monoclinic SnSe₃ (space group P2₁/m) | r²SCAN+rVV10, quasi-harmonic to first order, at constant pressure, with the electrons' part, if any | heat capacity at constant pressure at 300 K by r2SCAN: 99.2 J/(mol K)
rhombohedral NiPtF₂ (space group R3̄m) | r²SCAN+rVV10 | energy above hull: 527 meV/atom | cohesive energy: 4.38 eV/atom | states at Fermi level: 0.33 per eV per atom | unenhanced Sommerfeld coefficient: 3.08 mJ/(mol K²) | density: 8.55 g/cm³ | formation energy with spin-orbit coupling: -1.184 eV/atom